Compound & Space group & Case & Method & Result \\
\hline
ZnP & P-1, no. 2 & absolute temperature 600 K & r²SCAN & lattice contribution to the thermal conductivity along a within one grain of size 100 nm 2.2 W/m-K; κ_L ∥ b (within one 100 nm grain) 2.6 W/m-K; lattice contribution to the thermal conductivity along c within one grain of size 100 nm 1.2 W/m-K \\
CaGeAs2 & I-42d, no. 122 & - & r²SCAN & volume per atom 26 Å^3/atom \\
ordered Hf0.5Ti0.5As & P63mc, no. 186 & - & r²SCAN & wavelength of the reflectance dip 450 nm; reflectance at the dip 39 % \\
L10 CuAu & P4/mmm & - & HSE06 & theoretical band-gap energy 0.0 eV \\
PtLa2Se & P63/mmc, no. 194 & - & r2SCAN+rVV10 & Im ε_inter at ħω = 0.5 eV 81; Im ε_inter at ħω = 0.75 eV 28; Im ε_inter at ħω = 1 eV 14; Im ε_inter at ħω = 1.25 eV 12; Im ε_inter at ħω = 1.5 eV 11; Im ε_inter at ħω = 2 eV 6.1 \\
Zn2TeO5 & C2/c, no. 15 & absolute temperature 600 K & r²SCAN & lattice thermal conductivity κ_L 2.0 W/m-K; isotopically pure κ_ph 2.0 W/m-K; lattice thermal conductivity including grain-boundary scattering (100 nm grains) 1.8 W/m-K; lattice heat diffusivity 0.57 mm²/s; C_V/V 3.43 MJ/(m³ K); heat-capacity-weighted anharmonic phonon linewidth as a percentage of frequency 6.7 \\
Hf4Ru3Rh & Pmmm & - & r²SCAN & average Bader volume of Hf 12.9 Å^3; average Bader volume of Ru 21.0 Å^3; average Bader volume of Rh 20.8 Å^3 \\
VTa2TiSi8 & C2, no. 5 & - & MS0 & electronic DOS in a window of about ±0.4 eV centered on the Fermi energy 0.415 states/eV per atom \\
Pt3Pd3Cr2 & Fmmm, no. 69 & - & r²SCAN & Voigt-Reuss-Hill Poisson ratio ν_VRH 0.323; longitudinal sound speed in the polycrystalline material 4.592 km s⁻¹; aggregate shear-wave velocity V_S 2.350 km s⁻¹; elastic Debye temperature θ_D 319.8 K \\
Ni3Ba4C5 & C2/m, no. 12 & - & r²SCAN & Im ε_inter at ħω = 3 eV 6.1; Im ε_inter at ħω = 5 eV 3.6 \\
VAcCsS4 & P21/m, no. 11 & - & HSE06 & largest magnitude of the magnetisation integrated over one V-centred atomic sphere 0.88 μ_B \\
CuErGe & P63mc, no. 186 & - & r²SCAN & Im ε_inter at ħω = 0.5 eV 3.4; Im ε_inter at ħω = 0.75 eV 13; Im ε_inter at ħω = 1 eV 12; Im ε_inter at ħω = 1.25 eV 12; Im ε_inter at ħω = 1.5 eV 16; Im ε_inter at ħω = 2 eV 42 \\